With DFT-r2SCAN, we obtain for rhombohedral Cr2Ti (R-3m, rhombohedral) a total magnetic moment of 0.00 μB per formula unit.
Calculations on AgBiCdSe3 (Imm2) with r2SCAN+rVV10 yield a total magnetic moment of 0.00 μB per formula unit.
Calculations on cubic Hf2PdTc (Fm-3m, cubic) with DFT-r2SCAN yield a total magnetic moment of 0.00 μB per formula unit.
Calculations on monoclinic Se5Ti2 (P2_1/m, monoclinic) with r2SCAN+rVV10 yield a total magnetic moment of 0.00 μB per formula unit.
Calculations on Ba3Pd2 (P63/mmc) with DFT-r2SCAN yield a total magnetic moment of 0.00 μB per formula unit.
With DFT-PBEsol, we obtain for TmMg3 (Pm-3m) (remark: other calculations of this phase find no net moment) a total magnetic moment of 1.21 μB per formula unit.
With r2SCAN+rVV10, we obtain for KSrMg2SnSi (P4/nmm) a total magnetic moment of 0.00 μB per formula unit.
Calculations on cubic Ca3Pb (Pm-3m, cubic) with r2SCAN+rVV10 yield a total magnetic moment of 0.00 μB per formula unit.